Computed values

Calculations on MoCoGaC (molybdenum cobalt gallium carbide) (space group P6_3mc) with r2SCAN+rVV10 yield a volume of the unit cell (Z = 2) of 93.53 Å³.
Calculations on NiAu3 intermetallic (space group C2/m) with EAM (force field) yield a volume of the unit cell of 125.5 Å³ and a number of atoms in the cell of 8.
With DFT-LDA, we obtain for HfTiZr2N (hafnium titanium zirconium nitride) (space group Pmmm) a volume of the unit cell of 82.74 Å³ and a number of atoms in the cell of 5.
Calculations on Ge4SSeTe2 (space group Pmm2) with GGA-PBE yield a volume of the unit cell (8 atoms) of 201.6 Å³ and a volume per atom of 25.20 Å³.
With r²SCAN, we obtain for ordered Sc0.8In0.2N (space group R-3m) a volume of the unit cell (hexagonal axes) of 351.4 Å³ and a number of atoms in the cell of 30.
With r²SCAN, we obtain for ordered Hf0.5Zr0.5O2 (space group P-42_1m) a volume of the unit cell (12 atoms) of 152.5 Å³.
Calculations on Zr3In (space group Pm-3m) with r²SCAN yield a volume of the unit cell (4 atoms) of 89.04 Å³.
Calculations on Nowotny–Juza LiZnP with r²SCAN yield a volume of the unit cell of 185.4 Å³, a number of formula units Z of 4 and a volume per atom of 15.45 Å³.
Calculations on Y3Rh2Ga4 intermetallic (space group C2/m) with r²SCAN yield a volume of the unit cell of 357.3 Å³, a number of atoms in the cell of 18 and a volume per atom of 19.85 Å³.
Calculations on ZnPd2Al4 intermetallic (space group Cmmm) with GGA-PBEsol yield a volume of the unit cell (14 atoms) of 215.9 Å³.
With PET-OMAD-S (machine-learned potential), we obtain for Mg2CdZnTe4 (space group R3m) a volume of the unit cell (hexagonal axes) of 607.3 Å³, a number of formula units Z of 3 and a volume per atom of 25.30 Å³.
Calculations on ScGa4AlP6 (scandium gallium aluminum phosphide) (space group P3m1) with r2SCAN+SOC yield a volume of the unit cell of 254.4 Å³ and a number of formula units Z of 1.
Calculations on CuMoO4-III with r²SCAN yield a volume of the unit cell of 133.4 Å³ and a number of atoms in the cell of 12.
With r2SCAN+rVV10, we obtain for In2TeO6 (space group P4_2/mnm) a volume of the unit cell of 220.7 Å³ and a number of formula units Z of 2.
With SOGGA, we obtain for BaSrCo4P8 (barium strontium cobalt phosphide) (space group P4/mmm) a volume of the unit cell (14 atoms) of 228.2 Å³.
Calculations on ThFeAsN (space group P4/nmm) with r²SCAN yield a volume of the unit cell of 145.0 Å³ and a number of atoms in the cell of 8.